Computed values

formula	space group	functional	average Bader charge of Au [e]	average Bader charge of C [e]	average Bader charge of N [e]	average Bader charge of H [e]
C6H8AuN3	C2/m	r2SCAN+rVV10	0.23	0.53	-1.37	0.08